## tetragonal ordered Ba0.5Ca0.5Ga in P4/mmm, no. 123
DFT (r2SCAN) results
remark: metallic, and in good metals electrons carry most of the heat
ratio of bulk modulus to shear modulus: 1.60
compressional wave velocity: 3.72 km/s
transverse sound velocity: 2.17 km/s
average sound velocity: 2.41 km/s
Debye characteristic temperature: 234 K
minimum lattice contribution to the thermal conductivity: 0.48 W/m-K

## orthorhombic PtCo3 in Pmmn, no. 59
DFT (r2SCAN) results
remark: metallic, and in good metals electrons carry most of the heat
ratio of bulk modulus to shear modulus: 2.40
compressional wave velocity: 5.29 km/s
transverse sound velocity: 2.74 km/s
average sound velocity: 3.07 km/s
Debye characteristic temperature: 399 K
minimum lattice contribution to the thermal conductivity: 1.1 W/m-K

## tetragonal In6RhBa in P4/mmm, no. 123
DFT (r2SCAN) results
remark: metallic, and in good metals electrons carry most of the heat
ratio of bulk modulus to shear modulus: 2.13
compressional wave velocity: 3.57 km/s
transverse sound velocity: 1.92 km/s
average sound velocity: 2.14 km/s
Debye characteristic temperature: 214 K
minimum lattice contribution to the thermal conductivity: 0.47 W/m-K

## rhombohedral Ge2O3 in R-3, no. 148
r²SCAN+rVV10 results
ratio of bulk modulus to shear modulus: 1.64
compressional wave velocity: 4.45 km/s
transverse sound velocity: 2.58 km/s
average sound velocity: 2.86 km/s
Debye characteristic temperature: 361 K
minimum lattice contribution to the thermal conductivity: 0.96 W/m-K

## tetragonal Ni3Hf4P8 in P-4m2, no. 115
DFT (r2SCAN) results
remark: metallic, and in good metals electrons carry most of the heat
ratio of bulk modulus to shear modulus: 1.99
compressional wave velocity: 5.64 km/s
transverse sound velocity: 3.09 km/s
average sound velocity: 3.44 km/s
Debye characteristic temperature: 418 K
minimum lattice contribution to the thermal conductivity: 1.1 W/m-K

## hexagonal PtMg2Ge in P6_3/mmc, no. 194
DFT (r2SCAN) results
remark: metallic, and in good metals electrons carry most of the heat
ratio of bulk modulus to shear modulus: 1.80
compressional wave velocity: 4.82 km/s
transverse sound velocity: 2.73 km/s
average sound velocity: 3.03 km/s
Debye characteristic temperature: 347 K
minimum lattice contribution to the thermal conductivity: 0.84 W/m-K

## TiNiGe in Pnma
DFT (r2SCAN) results
remark: metallic, and in good metals electrons carry most of the heat
ratio of bulk modulus to shear modulus: 1.87
compressional wave velocity: 6.38 km/s
transverse sound velocity: 3.57 km/s
average sound velocity: 3.97 km/s
Debye characteristic temperature: 494 K
minimum lattice contribution to the thermal conductivity: 1.3 W/m-K

## orthorhombic In6Ni3Pr in Pmmn, no. 59
DFT (r2SCAN) results
remark: metallic, and in good metals electrons carry most of the heat
ratio of bulk modulus to shear modulus: 1.96
compressional wave velocity: 4.17 km/s
transverse sound velocity: 2.30 km/s
average sound velocity: 2.56 km/s
Debye characteristic temperature: 282 K
minimum lattice contribution to the thermal conductivity: 0.66 W/m-K

## BaCaCoF6 in P-31c
r²SCAN+U results
ratio of bulk modulus to shear modulus: 3.05
compressional wave velocity: 4.74 km/s
transverse sound velocity: 2.27 km/s
average sound velocity: 2.55 km/s
Debye characteristic temperature: 294 K
minimum lattice contribution to the thermal conductivity: 0.78 W/m-K

## cubic SrSiO3 in Pm-3m, no. 221
DFT (r2SCAN) results
ratio of bulk modulus to shear modulus: 1.40
compressional wave velocity: 8.98 km/s
transverse sound velocity: 5.43 km/s
average sound velocity: 6.00 km/s
Debye characteristic temperature: 835 K
minimum lattice contribution to the thermal conductivity: 2.4 W/m-K

## orthorhombic Al2SrSe2S2 in Cccm, no. 66
r²SCAN+rVV10 results
ratio of bulk modulus to shear modulus: 1.61
compressional wave velocity: 4.59 km/s
transverse sound velocity: 2.67 km/s
average sound velocity: 2.97 km/s
Debye characteristic temperature: 302 K
minimum lattice contribution to the thermal conductivity: 0.65 W/m-K

## trigonal MnBa3Sb2O6 in P-3m1, no. 164
r²SCAN+U results
remark: metallic, and in good metals electrons carry most of the heat
ratio of bulk modulus to shear modulus: 1.63
compressional wave velocity: 4.69 km/s
transverse sound velocity: 2.72 km/s
average sound velocity: 3.02 km/s
Debye characteristic temperature: 346 K
minimum lattice contribution to the thermal conductivity: 0.83 W/m-K

## orthorhombic Ir2Ru3W3 in Pmmm, no. 47
DFT (r2SCAN) results
remark: metallic, and in good metals electrons carry most of the heat
ratio of bulk modulus to shear modulus: 1.87
compressional wave velocity: 5.79 km/s
transverse sound velocity: 3.23 km/s
average sound velocity: 3.60 km/s
Debye characteristic temperature: 440 K
minimum lattice contribution to the thermal conductivity: 1.1 W/m-K

## monoclinic Y2SrTe4 in P2/m, no. 10
r²SCAN+rVV10 results
ratio of bulk modulus to shear modulus: 1.55
compressional wave velocity: 3.56 km/s
transverse sound velocity: 2.10 km/s
average sound velocity: 2.32 km/s
Debye characteristic temperature: 209 K
minimum lattice contribution to the thermal conductivity: 0.39 W/m-K

## tetragonal In2LaGe in P4/mmm, no. 123
DFT (r2SCAN) results
remark: metallic, and in good metals electrons carry most of the heat
ratio of bulk modulus to shear modulus: 1.86
compressional wave velocity: 3.78 km/s
transverse sound velocity: 2.12 km/s
average sound velocity: 2.36 km/s
Debye characteristic temperature: 239 K
minimum lattice contribution to the thermal conductivity: 0.52 W/m-K

## CaMgRhIn3 in Pmma
DFT (r2SCAN) results
remark: metallic, and in good metals electrons carry most of the heat
ratio of bulk modulus to shear modulus: 1.88
compressional wave velocity: 4.10 km/s
transverse sound velocity: 2.29 km/s
average sound velocity: 2.55 km/s
Debye characteristic temperature: 270 K
minimum lattice contribution to the thermal conductivity: 0.61 W/m-K